r²SCAN run on Na₂Ga₂O(BO₃)₂ [P3̄1c, No. 163] finished: magnetic moment = 0.00 μB/formula unit
r2SCAN+rVV10 run on PbAl2Te4 [I422] finished: total magnetic moment per formula unit = 0.00 μB